fluorite titanium(IV) oxide (Fm-3m, cubic)
functional: MS2
conventional cell volume (12 atoms): 111.0 Å³

Ni4Cu5 (I4/mmm)
functional: r²SCAN
conventional cell volume (18 atoms): 197.6 Å³
volume per atom: 10.98 Å³

Cd3Li (Pm-3m, cubic)
functional: MACE-MPA-0 (machine-learned potential)
conventional cell volume: 82.57 Å³
number of formula units Z: 1

CuKS (Pnma, orthorhombic)
functional: HSE
conventional cell volume: 363.8 Å³
number of formula units Z: 4

Hg2MgTe3 (Imm2)
functional: r²SCAN
conventional cell volume (12 atoms): 418.7 Å³
volume per atom: 34.90 Å³

CSn2 (Imma)
functional: GGA-PBEsol
conventional cell volume: 244.1 Å³
number of atoms in the cell: 12

Ta6BiSb (Pm-3)
functional: r²SCAN
conventional cell volume (8 atoms): 149.4 Å³

V7Tc7Ni3Al4B14 (Amm2)
functional: r²SCAN
conventional cell volume (70 atoms): 695.1 Å³

silicon tetrahydride (I-43m, cubic)
functional: vdW-DF3-opt2
conventional cell volume (10 atoms): 129.3 Å³
volume per atom: 12.93 Å³

CaSrRb2Br6 (P21/c, monoclinic)
functional: r2SCAN+rVV10
conventional cell volume: 716.0 Å³
number of formula units Z: 2
volume per atom: 35.80 Å³

wurtzite InN (P63mc)
functional: HSE06+D3
conventional cell volume (4 atoms): 60.28 Å³

In2W3Ti5 (P4/mmm, tetragonal)
functional: r²SCAN
conventional cell volume (40 atoms): 687.6 Å³

CdZnGe2N4 (Pc, monoclinic)
functional: HSE
conventional cell volume: 195.6 Å³
number of atoms in the cell: 16

manganous sulfide (Fm-3m, cubic)
functional: HSE
remark: not the ground state
conventional cell volume (Z = 4): 144.1 Å³

NiBaBr6 (R-3m, rhombohedral)
functional: LDA
conventional cell volume (hexagonal axes, Z = 3): 621.3 Å³

Mg3YAsP2 (P21/m, monoclinic)
functional: r2SCAN+rVV10
conventional cell volume (Z = 2): 295.5 Å³

indium antimony telluride (Immm, orthorhombic)
functional: r2SCAN+rVV10
conventional cell volume: 346.1 Å³
number of atoms in the cell: 12

Sn5CaSr2 (Cmcm, orthorhombic)
functional: r²SCAN
conventional cell volume: 976.0 Å³
number of formula units Z: 4

In2Ga2PAsSb2 (Amm2)
functional: vdW-DF
conventional cell volume: 496.7 Å³
number of formula units Z: 2
volume per atom: 31.04 Å³

barium manganese tetrafluoride (Cmc21, orthorhombic)
functional: r²SCAN
remark: not the ground state
conventional cell volume (Z = 4): 380.3 Å³
volume per atom: 15.85 Å³

In3Pt4Sc (C2/m, monoclinic)
functional: GGA-PBEsol
conventional cell volume (16 atoms): 281.2 Å³

GaInO3 (R3, rhombohedral)
functional: GGA-PBEsol
conventional cell volume (hexagonal axes, Z = 6): 357.5 Å³

Ti2PdPtZn2In2 (P-4m2)
functional: HSE
conventional cell volume (Z = 1): 131.9 Å³

diantimony trisulfide (R-3c, rhombohedral)
functional: GGA-PBEsol
remark: doubtful: it relaxed to a cell whose proportions differ from the given one's by over 8%
conventional cell volume (hexagonal axes, 30 atoms): 779.7 Å³
volume per atom: 25.99 Å³

Ir7Ge2Si2 (P3m1)
functional: LDA
conventional cell volume: 161.6 Å³
number of atoms in the cell: 11
volume per atom: 14.69 Å³

cubic ruthenium diselenide
functional: GGA-PBEsol
conventional cell volume (Z = 4): 207.4 Å³
volume per atom: 17.28 Å³

SnBiCu6 (P-6m2, hexagonal)
functional: SevenNet-l3i5 (machine-learned potential)
conventional cell volume: 123.8 Å³
number of formula units Z: 1
volume per atom: 15.48 Å³

PbZn2O4 (Cmmm, orthorhombic)
functional: TPSS
conventional cell volume: 180.1 Å³
number of atoms in the cell: 14

Mg3SSe2 (P-3m1, trigonal)
functional: PET-OMat-S+D3(BJ) (machine-learned potential)
conventional cell volume: 113.8 Å³
number of formula units Z: 1

Zn2CaSb2 (P-3m1, trigonal)
functional: PET-OMAD-S (machine-learned potential)
conventional cell volume: 123.4 Å³
number of formula units Z: 1
volume per atom: 24.68 Å³

MoOI3Cl (Cm, monoclinic)
functional: LDA
conventional cell volume (Z = 2): 305.9 Å³

InGaB2As3Sb (P1)
functional: GGA-PBEsol
conventional cell volume (Z = 2): 319.4 Å³